Computed values

At the DFT (r2SCAN) level, CaRu4As12 (space group Im-3) shows a formation energy per atom of -0.5 eV/atom.
According to DFT (r2SCAN), LaPdCuSn2 (space group P2_1/m) has a volume-normalized absorption cross section of a small nanosphere in water (400–700 nm) of 19 μm²/μm³ and a volume-normalized absorption cross section of a small nanosphere in water (700–1350 nm) of 8.2 μm²/μm³.
According to DFT (r2SCAN), MgGa4Sn (space group P-1) has a volume per atom of 21 A^3/atom.
At the DFT (r2SCAN) level, GaPd2Cu (space group Fm-3m) shows a formation energy per atom of -0.5 eV/atom.
According to hybrid DFT (HSE06), Cu5Au (space group C2/m) has a calculated bandgap of 0.0 eV.
According to DFT (r2SCAN), AcMgH5 (space group Cmcm) has an E_hull of 5 meV per atom, a cohesive energy Ec of 2.91 eV/atom, a volumetric mass density of 5.63 g/cm³ and a formation energy per atom including spin-orbit coupling of -0.492 eV/atom.
According to PET-OMat-S (machine-learned potential), Cd2MnO3 (space group P-3m1) (remark: without LO-TO splitting) has a highest Γ-point phonon frequency of 431 cm-1.
At the r2SCAN with HSE06's shift level, As39Ge9Se52 glass (remark: a learned potential made the glass; this method failed a lab check: Tauc gap, between like materials) shows a calculated Tauc gap of 1.51 eV.
According to r2SCAN+rVV10, C12H9FN2O (space group Cc) has an electron effective mass of 13.00 m0.
According to DFT (r2SCAN), Ca4Rh3H12 (space group Im-3m) has a bulk elastic modulus of 85 GPa.
According to r2SCAN+rVV10, the interface between Au(001) and tetragonal zirconia-type HfO2(101) (remark: this method failed a lab check: a work of adhesion's change between two substrates) has a work of separation (WoS) of 0.81 J/m², a work of adhesion (capped at twice the metal surface energy) of 0.81 J/m² and a wetting angle of 115 °.
At the r2SCAN+rVV10 level, Te3SeO8(001) (P-1) with a Pt5Se4(001) (P2_1/c) overlayer (remark: this method failed a lab check: work of separation) shows a work of interfacial separation of 0.32 J/m².